Calculated properties

compound; space group; system; method; highest power factor normalised by the relaxation time at 300 K [×10¹⁰ W/(m K² s)]; highest power factor normalised by the relaxation time at 600 K [×10¹⁰ W/(m K² s)]; highest power factor normalised by the relaxation time at 900 K [×10¹⁰ W/(m K² s)]
Ca5P8 (calcium phosphide); C2/m, #12; CB electrons; HSE06+SOC; 14; 32; 45